* ordered NaSe0.5S0.5 (P63mc), +1.6% (10-10) biaxial strain, out-of-plane dimension fixed: LMBJ directionally averaged hole effective mass (harmonic mean) 1.536 m_e
* FeZrF6 (P-1): r2SCAN+U bulk elastic modulus 8 GPa
* HfTiSi (P4/nmm), ε_[110] = +1.6%, uniaxial: r2SCAN softest optical mode frequency at q = 0 (negative if unstable) 104.7 cm⁻¹
* HfCu2Zn (P4/mmm): PBEsol softest optical mode frequency at q = 0 (negative if unstable) 116.5 cm⁻¹
* Ti2Ga5Ge (P4/mmm), interstitial H (H_i): r2SCAN binding energy for single-H insertion -0.95 eV, ΔV_rel(H_i) 3.1 Å^3, H-induced change in net cell magnetic moment (one atom added) 0.00 μ_B
* Rh2HfGa (I4/mmm): r2SCAN CIE 1976 lightness 73, CIELAB a* 0.00, CIELAB b* -1, CIELAB chroma 1
* SrMg3Ag2 (C2/m): r2SCAN bare Drude plasma energy 4.73 eV, unscreened plasma energy (minimum over polarisation directions) 3.71 eV, lowest bulk plasmon energy 9.32 eV, plasmonic quality factor −ε_1/ε_2 at 633 nm 2.3, solar-weighted absorptance of an optically thick sample 18 %, luminous transmittance T_lum for a 10 nm thin film 43 %
* PbPmInBr6 (P-31c): r2SCAN+rVV10 number of 6s electrons per lead atom in filled states 2.0, occupied Pb 6s band center relative to the valence band maximum -7.02 eV, number of 6p electrons per lead atom in filled states 1.4, number of 5d electrons per promethium atom in filled states 1.7, number of 5s electrons per indium atom in filled states 1.9, occupied In 5s band center relative to the valence band maximum -2.22 eV
* GePtS3Se (C2/m): PBEsol softest optical mode frequency at q = 0 (negative if unstable) 82.91 cm⁻¹
* Al2B4N3As3 (Amm2): HSE06+D3(BJ) (remark: doubtful: it includes the strain energy of another functional's geometry) formation enthalpy -0.1 eV/atom
* orthorhombic lithium manganese dioxide: r2SCAN+U electron effective mass m_n* (density of states) 3.9 m_e, 300 K effective density of conduction-band states N_C 1.9e+20 cm^-3, ΔE to next CB (same spin) 0.05 eV, hole effective mass 1.1 m_e, density of states effective mass of holes 3.3 m_e, effective density of states in the valence band at 300 K 1.5e+20 cm^-3
* ordered AlAs0.6Sb0.4 (I-4m2): PET-OMAD-S+D3(BJ) (machine-learned potential) formation enthalpy -0.2 eV/atom
* CuAlSeS(110) surface (Cc), top layer Cu, then Se, from the bulk band edges: HSE06 E_vac − E_VBM 5.9 eV
* hexagonal NbAu2(11-20)/tetragonal PbTiO3(100) Schottky contact: r2SCAN+rVV10 with HSE06 band edges (remark: this method failed a lab check: a barrier's change between two metals on one substrate) Φ_Bn 0.44 eV, Φ_Bp 2.42 eV
* TaNb2Cu2Al7 (Cm): PBEsol V/N 15 Å³ per atom
* LaNi5Ge2 (Immm): r2SCAN interband part of Im ε(ω) at a photon energy of 3 eV 11, interband part of Im ε(ω) at a photon energy of 5 eV 6.9
* tetrachlorostannane (I-42m): vdW-DF-cx V/N 31 Å³ per atom
* K2HgPo2 (Ibam): r2SCAN+rVV10 V/N 40 Å³ per atom
* AgInO(SO4) (C2/c): r2SCAN density 5.22 g/cm3
* SrPmCdF7 (P-1): r2SCAN+rVV10 bulk elastic modulus 106 GPa
* Mg3ZnSe4 (P-43m), Li on Zn's site: r2SCAN+rVV10 with HSE06 band edges (remark: further charges may be stable) 300 K emission peak width (FWHM) for capture of a CBM electron by the 0 charge state 0.48 eV
* Ba2Al2O5 (Imma), native O interstitial (O_i): r2SCAN with HSE06 band edges (remark: further charges may be stable; The perfect crystal gains by a distortion that a defect or a carrier set off in another calculation, so it is probably unstable at 0 K, and these numbers are for the undistorted form) ZPL of the conduction-band-to-defect transition (initial charge state -1) 2.62 eV, Franck–Condon shift for electron capture at charge -1 1.53 eV, average phonon energy for electron capture in charge state -1 55 meV, lower-bound estimate of the Huang–Rhys parameter S for electron trapping in charge state -1 27.7, configuration-coordinate crossing-point barrier for electron capture by the -1 charge state 0.19 eV, luminescence band maximum for radiative capture of an electron by the defect with charge -1 1.09 eV
* LiNi2P2 (I4/mmm), +4.5% biaxial strain in the (001) plane: SG4 softest optical mode frequency at q = 0 (negative if unstable) 123.2 cm⁻¹
* junction between InxAl1−xN (x = 0.1875) and AlN (substrate: AlN(0001)): HSE06 + spin-orbit coupling E_c(AlN) - E_c(In0.1875Al0.8125N) 1.28 eV, computed band gap E_g of In0.1875Al0.8125N 3.61 eV, computed band gap E_g of AlN 5.64 eV
* Sc2Ru3Al (Cmmm): optB88-vdW computed bandgap energy 0.0 eV
* Ag3PdBr8 (R-3m): r2SCAN+rVV10 V/N 27 Å³ per atom
* NaLa2RbTe4 (P2/m): B3LYP softest optical mode frequency at q = 0 (negative if unstable) 32.40 cm⁻¹
* Ge5S4Se (R-3m): PBEsol softest optical mode frequency at q = 0 (negative if unstable) -89.91 cm⁻¹
* Ca2La3N4 (C2/m): r2SCAN bulk elastic modulus 82 GPa
* RbMgVBr6 (C2): r2SCAN+U+rVV10 saturation magnetization 0.079 T
* Pt6NbAl8 (P-31m), widely separated impurity pair: HSE03 mean density of states in a window of roughly ±0.4 eV centred on E_F 0.248 states/eV per atom
* YNi2Mg3 (P6/mmm): r2SCAN+SOC mean density of states in a window of roughly ±0.2 eV centred on E_F 0.596 states/eV per atom